DFT (LDA) run on rhombohedral BaB2HfO6 in R-3, no. 148 finished: unit cell volume (hexagonal axes) = 374.0 Å³, number of formula units Z = 3
DFT-r2SCAN run on Sn2SiGeTe8 in Pmmm finished: conventional cell volume = 393.2 Å³, number of formula units Z = 1
DFT-PBEsol run on Pt5NiZn4 in P4/mmm finished: cell volume V (10 atoms) = 137.6 Å³
MACE-MPA-0 (machine-learned potential) run on orthorhombic Sr2LuNbO6 in Amm2, no. 38 finished: cell volume V = 299.1 Å³, number of formula units Z = 2
DFT-r2SCAN run on cubic Ca2CuSi in Fm-3m, no. 225 finished: unit-cell volume (16 atoms) = 357.2 Å³, volume per atom = 22.32 Å³
PET-OMAD-S (machine-learned potential) run on TaNbP2O10 in Pm finished: unit cell volume = 178.1 Å³, number of formula units Z = 1
mBEEF run on MoFe2AuN in P4/mmm finished: conventional cell volume = 62.29 Å³, number of formula units Z = 1, volume per atom = 12.46 Å³
rev-vdW-DF2 run on orthorhombic Ti4C2TeSe3 in Amm2, no. 38 finished: unit cell volume = 406.5 Å³, number of formula units Z = 2
r2SCAN+U run on triclinic FeTi7F24 in P-1, no. 2 finished: unit cell volume = 448.0 Å³, number of atoms in the cell = 32
DFT-r2SCAN run on hexagonal MoB2P4 in P63/mmc, no. 194 finished: volume of the conventional unit cell = 190.0 Å³, number of atoms in the cell = 14
HSEsol run on monoclinic Mg16Cd7GeTe8Se16 in Pm, no. 6 finished: conventional cell volume = 1372 Å³, number of formula units Z = 1, volume per atom = 28.59 Å³
DFT-r2SCAN run on cubic RuP in P213, no. 198 finished: unit cell volume (Z = 4) = 115.7 Å³
DFT-PBEsol run on monoclinic Sn6S2Se3Te in C2/m, no. 12 finished: unit cell volume (Z = 2) = 627.6 Å³
DFT-PBE run on monoclinic Li3GeBO5 in P21, no. 4 finished: unit cell volume = 185.2 Å³, number of formula units Z = 2
DFT (LDA) run on hexagonal RbKBa6 in P-6m2, no. 187 finished: unit cell volume = 411.1 Å³, number of atoms in the cell = 8
DFT-r2SCAN run on hexagonal In2AlN3 in P63mc, no. 186 finished: unit-cell volume (Z = 2) = 165.9 Å³, volume per atom = 13.83 Å³
DFT-r2SCAN run on rhombohedral NaNCO in R3m, no. 160 finished: conventional cell volume (hexagonal axes) = 165.3 Å³, number of atoms in the cell = 12
DFT-r2SCAN run on TiFe6Ga6 in Immm finished: cell volume = 355.9 Å³, number of atoms in the cell = 26
DFT-r2SCAN run on orthorhombic FeRu6Al5 in Immm, no. 71 finished: unit-cell volume (Z = 2) = 316.1 Å³
DFT-r2SCAN run on rhombohedral LaYO3 in R-3, no. 148 finished: cell volume V (hexagonal axes) = 480.8 Å³, number of atoms in the cell = 30
PET-OMat-S (machine-learned potential) run on tetragonal HfRhPtGa in I-4m2, no. 119 finished: unit-cell volume = 128.3 Å³, number of atoms in the cell = 8
GAM run on Ba2BiNbO6 in R-3 finished: cell volume V (hexagonal axes, Z = 3) = 491.9 Å³
r2SCAN+rVV10 run on C7H6Cl3NO in P212121 finished: cell volume (72 atoms) = 881.3 Å³
PET-OMAD-S (machine-learned potential) run on monoclinic TaW2Ge3Si3 in Cm, no. 8 finished: cell volume V (18 atoms) = 260.4 Å³
DFT-HSE06 run on cubic Sb3AsO6 in P213, no. 198 finished: unit cell volume = 1066 Å³, number of atoms in the cell = 40
DFT-r2SCAN run on tetragonal K4Ba4Bi4HfSn3O24 in I4mm, no. 107 finished: cell volume V (80 atoms) = 1152 Å³
r2SCAN+U run on cubic AcCrO3 in Pm-3m, no. 221 finished: volume of the conventional unit cell = 61.15 Å³, number of formula units Z = 1
SG4 run on orthorhombic Rb2PdTe2 in Immm, no. 71 finished: unit-cell volume (10 atoms) = 344.1 Å³, volume per atom = 34.41 Å³
MS-B86bl run on tetragonal Pb2C in I-4m2, no. 119 finished: unit cell volume = 302.2 Å³, number of atoms in the cell = 12, volume per atom = 25.19 Å³
DFT-PBE run on LuVB4 in Cmmm finished: unit cell volume (24 atoms) = 231.4 Å³
r2SCAN+rVV10+SOC run on orthorhombic SrCd4Se2S3 in Immm, no. 71 finished: cell volume (Z = 2) = 448.4 Å³
r2SCAN+U+rVV10 run on orthorhombic TlFeI3 in Pnma, no. 62 finished: conventional cell volume = 674.2 Å³, number of atoms in the cell = 20